Computed values

PbMg4SeTe4 (space group I4/mmm), at 2 GPa by PBEsol (remark: doubtful) -> mean electronic relative permittivity 12.00, long-wavelength refractive index (mean over directions) 3.464
AgV2F12 (space group P-1) by r²SCAN+rVV10 and HSE06 -> electronic permittivity 2.77, ionic permittivity 3.61, refractive index 1.66, birefringence 0.119, reflectance below the gap 0.062, electronic polarisability 17.0 Å³ per formula unit